r²SCAN gives the (0 1 0) surface plane of orthorhombic diyttrium triselenide (#70) a surface ionisation energy of 5.45 eV. vdW-DF3-opt2 predicts that hexagonal W<sub>5</sub>B<sub>21</sub> (#176) (remark: in the model cell's axes, which needn't be the real crystal's) has an elastic constant C<sub>11</sub> of 613 GPa, an elastic constant C<sub>12</sub> of 113 GPa, an elastic constant C<sub>13</sub> of 151 GPa, an elastic constant C<sub>33</sub> of 534 GPa, an elastic constant C<sub>44</sub> of 260 GPa and an elastic constant C<sub>66</sub> of 250 GPa. r²SCAN gives Mg3ZnGa3 (C2/m) a 3d-projected electron count per Zn site in the occupied bands of 9.9, a centre of gravity of the occupied Zn 3d states with respect to the Fermi energy of -7.85 eV, a 4s-projected electron count per Ga site in the occupied bands of 1.5, a centre of gravity of the occupied Ga 4s states with respect to the Fermi energy of -6.45 eV, a 4p-projected electron count per Ga site in the occupied bands of 3.1 and a centre of gravity of the occupied Ga 4p states with respect to the Fermi energy of -2.89 eV. r²SCAN predicts that Sr2LaPtO6 (P21/c) has a μ_0M_s of 0.079 T and a spin polarisation P(E<sub>F</sub>) of -98 %. r²SCAN+U predicts that a neutral Na vacancy in NaFe3(SO4)2(OH)6 (C2) (Na-rich) has a total moment difference (final − initial) of 1 μ_B. HSE12 gives monoclinic LaO<sub>2</sub> (#12) a lowest optical phonon frequency at Γ (imaginary shown as negative) of 103.8 1/cm. r²SCAN predicts that the (101) surface of Sr9La6Al6Tc4O35 (Immm) has a surface ionisation energy of 4.82 eV. PET-OMAD-S (machine-learned potential) predicts that orthorhombic GaAlNP (#26) (remark: without LO-TO splitting) has an ω<sub>max</sub>(Γ) of 682 1/cm. r²SCAN predicts that rhombohedral CuAl<sub>2</sub>Cr<sub>3</sub>Se<sub>8</sub> (#160) has an antiferromagnetic ordering temperature of 83 K, a MFA critical temperature T<sub>c</sub> of 185 K, a Curie–Weiss temperature of 135 K, an energy width of the spin-wave spectrum of 52 meV, a maximum spin-wave velocity of 4.0 km s⁻¹ and a minimum spin-wave velocity of 3.0 km s⁻¹. r²SCAN gives ZnAl2GeSb4 (I-42m) (temperature: 300) a lattice thermal conductivity along the most conductive direction at 300 K (BTE, r2SCAN) of 27.27 W m⁻¹ K⁻¹, a r2SCAN-BTE orientationally averaged lattice thermal conductivity at 300 K in the isotopically pure limit of 27.68 W m⁻¹ K⁻¹, a 4-phonon to total scattering rate ratio for heat-carrying modes (phonon BTE, r2SCAN, 300 K) of 13.2 %, a Λ at κ<sub>cum</sub>/κ<sub>L</sub> = 0.5 (r2SCAN phonon BTE, 300 K) of 909.1 nm, a lattice thermal conductivity along the a axis at 300 K from the Boltzmann transport equation with r2SCAN of 27.27 W m⁻¹ K⁻¹ and a κ<sub>lat</sub>,b (300 K, BTE, r2SCAN) of 27.27 W m⁻¹ K⁻¹. PET-MAD-S 1.6 (machine-learned potential) gives YInH6 (R-3m) a bulk modulus B of 56 GPa. r²SCAN+rVV10 gives MgI<sub>2</sub> (0001)/InSe (0001) [P6<sub>3</sub>/mmc] a work of separation W<sub>sep</sub> of 0.228 J m⁻², a shortest film–substrate distance of 4.03 Å and an interface dipole (ID) of -0.163 eV. r²SCAN shifted to the HSE06 gap predicts that hexagonal Li<sub>6</sub>WP<sub>4</sub> (#186) has a refractive index n (λ → ∞) of 2.97, an electronic dielectric constant of 8.83, a refractive index n (λ = 589 nm) of 4.59, a zero-frequency electronic birefringence Δn(0) of 0.207, a 589 nm birefringence of 1.487 and a direct-transition absorption onset at α = 1 × 10⁴ cm⁻¹ of 1.90 eV. r²SCAN+rVV10 predicts that orthorhombic MnScSn<sub>2</sub>Te<sub>5</sub> (#36) has a local magnetic moment on Mn of 4.13 μ_B and a local magnetic moment on Sc of 0.04 μ_B. r²SCAN gives orthorhombic Rb<sub>3</sub>RuH<sub>7</sub> (#42) an energy above hull (E<sub>hull</sub>) of 0.0 meV atom⁻¹, a cohesive energy of the solid of 2.58 eV atom⁻¹ and a density of 3.57 g/cm3. r²SCAN with HSE06 band edges gives a S vacancy (V<sub>S</sub>) in tetragonal B<sub>2</sub>CS (#122) (remark: further charges may be stable) a (2+/+) CTL above the VBM of 0.37 eV, a (2+/+) CTL below the CBM of 1.85 eV, a (+/0) CTL above the VBM of 0.88 eV and a (+/0) CTL below the CBM of 1.34 eV. r²SCAN with HSE06 band edges gives a N atom occupying an O lattice site (N<sub>O</sub>) in hexagonal Ba<sub>3</sub>(BO<sub>3</sub>)As (#194) (remark: further charges may be stable) a N<sub>unpaired</sub> (q = 0) of 1 and a N<sub>unpaired</sub> (q = -1) of 0.00. r²SCAN gives orthorhombic Ta<sub>3</sub>Ru<sub>2</sub>Pt (#65) a closest Ta–Ru contact distance of 2.71 Å and a closest Ta–Pt contact distance of 2.84 Å. r²SCAN + SOC gives K3LaAc2S6 (C2/m) a spin-orbit-induced spin splitting in the valence band of 0.00 meV, a VB spin-splitting coefficient α of 0.00 eV Å, a conduction band spin-splitting energy of 0.00 meV and a spin-splitting coefficient α<sub>CB</sub> of 0.00 eV Å. r²SCAN gives trigonal MgCd<sub>2</sub>O<sub>3</sub> (#164) (at T = 300 K) a phonon thermal conductivity in the a direction inside one 100 nm grain of 5.2 W m⁻¹ K⁻¹, a lattice contribution to the thermal conductivity along b within one grain of size 100 nm of 5.2 W m⁻¹ K⁻¹ and a lattice thermal conductivity κ<sub>L</sub> of an individual 100 nm crystallite along the c axis of 3.6 W m⁻¹ K⁻¹. r²SCAN gives orthorhombic V<sub>2</sub>IrPd<sub>5</sub> (#38) a 3d-projected electron count per V site in the occupied bands of 3.7, a centre of gravity of the occupied V 3d states with respect to the Fermi energy of -2.16 eV, a 5d-projected electron count per Ir site in the occupied bands of 8.0, a centre of gravity of the occupied Ir 5d states with respect to the Fermi energy of -3.06 eV, a 4d-projected electron count per Pd site in the occupied bands of 9.2 and a centre of gravity of the occupied Pd 4d states with respect to the Fermi energy of -3.38 eV. r²SCAN+SOC predicts that ZrRuGa (P-62m) has a heat of formation of -0.72 eV atom⁻¹. r²SCAN predicts that antimony-121 Mössbauer spectra of A15 Nb<sub>3</sub>Sb has an isomer shift (IS) at the Sb site relative to InSb of 3.30 mm/s and a Sb Mössbauer quadrupole coupling constant e²qQ of 0.00 mm/s. HSE gives a Ge vacancy (V<sub>Ge</sub>) in trigonal barium tetragermanate (#150) (Wyckoff position 6g (0.15, 0.66, 0.59)) a (2-/4-) CTL above the VBM of 3.39 eV and a (2-/4-) CTL below the CBM of 1.80 eV.